Calculated properties

Within r2SCAN+U, F12FeK6 [#148] is found to have a volume of 18.3 Å³/atom.

Within HISS, N2O5Zr4 [#108] is found to have a volume of 11.8 Å³/atom.

Ca3SiO4Br2 [P-1] was studied in r2SCAN, where its volume equals 17.9 Å³/atom.

CuAgCd10 [P4/mmm] (2 + 2 superlattice) was studied in r2SCAN, where its volume equals 20.3 Å³/atom.